Simulation summary

Crystal  Space group  Theory  Enthalpy of formation [eV per atom]
CaLaIr  I4mm  DFT (r2SCAN)  -0.46
Cu2Mo2O5  Pmma  DFT (r2SCAN)  -1.55
tetragonal MgCa3Se4  P4/mmm, tetragonal  r2SCAN+rVV10  -2.09
hexagonal BeAcGe  P63/mmc, hexagonal  DFT (r2SCAN)  -0.59